Computed values

crystal  space group  functional  remark  V/N [A^3/atom]
AuBaF6Fe  C2, #5  DFT-r2SCAN  doubtful: two programs disagree under PBEsol  17.2